At the r²SCAN+rVV10 level, Ag2CeTl2S4 in C2/m shows a conventional cell volume (Z = 2) of 432.7 Å³ and a volume per atom of 24.04 Å³.
According to GGA-PBEsol, Ba2ScBiN6 in P4/mmm has a conventional cell volume of 157.6 Å³ and a number of atoms in the cell of 10.
At the r²SCAN+D3(BJ)-ATM level, Nb2Li2Se3S in P3m1 shows a conventional cell volume of 138.4 Å³, a number of formula units Z of 1 and a volume per atom of 17.30 Å³.
According to HSE, Nb3TiP4 in Pmm2 has a conventional cell volume of 119.5 Å³, a number of formula units Z of 1 and a volume per atom of 14.94 Å³.
According to r²SCAN+U, Mn5Si3O12 in I41/a has a conventional cell volume (160 atoms) of 1659 Å³.
According to rVV10, CoMn2S5O in Cm has a conventional cell volume (18 atoms) of 307.1 Å³.
At the r²SCAN+rVV10 level, C8H18MnN16O6 in P-1 shows a conventional cell volume of 453.7 Å³, a number of formula units Z of 1 and a volume per atom of 9.260 Å³.
At the rVV10 level, C2H9N11O8 in C2/c shows a conventional cell volume of 1097 Å³ and a number of formula units Z of 4.
At the MACE-MPA-0 (machine-learned potential) level, AlMo2TiC2 in P63/mmc shows a conventional cell volume of 145.6 Å³, a number of formula units Z of 2 and a volume per atom of 12.13 Å³.
According to GGA-PBE, Fe2MoNi2 in C2/m has a conventional cell volume (Z = 2) of 121.7 Å³.
According to vdW-DF3-opt1, TaWTi2C4 in R3m has a conventional cell volume (hexagonal axes, 24 atoms) of 248.3 Å³.
At the r²SCAN+rVV10 level, AuTl2AsSe4 in I-42m shows a conventional cell volume (16 atoms) of 423.7 Å³.
At the r²SCAN+rVV10 level, Al4CoNi2 in P4/mmm shows a conventional cell volume (Z = 1) of 91.02 Å³.
According to PET-OMat-S (machine-learned potential), FeCoYSi2 in I-4m2 has a conventional cell volume (10 atoms) of 147.8 Å³.
According to SCAN, Ba3Er2P4S16 in Pbcn has a conventional cell volume of 2494 Å³ and a number of atoms in the cell of 100.
At the DFT-LDA level, Al4CuPtBa2 in Amm2 shows a conventional cell volume (16 atoms) of 363.5 Å³.
At the r²SCAN level, Al3Sc5 in P63/mcm shows a conventional cell volume of 351.5 Å³ and a number of atoms in the cell of 16.
At the MACE-MPA-0 (machine-learned potential) level, AuMgBaSi2 in I-4m2 shows a conventional cell volume (10 atoms) of 223.6 Å³.
According to rev-vdW-DF2, Al4RhSrSi2 in P4/mmm has a conventional cell volume of 148.0 Å³ and a number of formula units Z of 1.
At the GGA-PBEsol level, Cd3Pd in Pm-3m shows a conventional cell volume (Z = 1) of 72.04 Å³ and a volume per atom of 18.01 Å³.
According to r²SCAN, double perovskite Ba2YBiO6 in Fm-3m has a conventional cell volume of 637.6 Å³ and a number of atoms in the cell of 40.
At the HSE level, SnY2ZnN4 in I-42m shows a conventional cell volume (Z = 2) of 253.3 Å³ and a volume per atom of 15.83 Å³.
According to r²SCAN, WScB4 in Immm has a conventional cell volume (Z = 2) of 108.7 Å³.
According to MACE-MPA-0 (machine-learned potential), Sn3HfO8 in I-42m has a conventional cell volume (24 atoms) of 281.4 Å³ and a volume per atom of 11.73 Å³.
According to HSE, Fe2Cu3 in I4/mmm has a conventional cell volume of 124.8 Å³, a number of atoms in the cell of 10 and a volume per atom of 12.48 Å³.
At the SevenNet-0 (machine-learned potential) level, BaMgAg2Nb2O8 in P-3 shows a conventional cell volume (14 atoms) of 215.5 Å³.
At the GGA-PBEsol level, AlNb2Sc2C2Cl in P63/mmc shows a conventional cell volume (16 atoms) of 232.3 Å³.
At the r²SCAN level, ZnRu2O6 in P42/mnm shows a conventional cell volume (Z = 2) of 188.4 Å³.
At the r²SCAN level, AlBiO3 in Imma shows a conventional cell volume (20 atoms) of 215.5 Å³.
At the DFT-LDA level, GaInLi2Te4 in I-4 shows a conventional cell volume of 474.6 Å³, a number of atoms in the cell of 16 and a volume per atom of 29.66 Å³.
According to MACE-MPA-0 (machine-learned potential), MgZn3Te4 in Pm has a conventional cell volume (8 atoms) of 249.0 Å³.
According to PET-OMAD-S (machine-learned potential), PbCd6S3Se4 in R3m has a conventional cell volume (hexagonal axes) of 923.4 Å³, a number of formula units Z of 3 and a volume per atom of 21.99 Å³.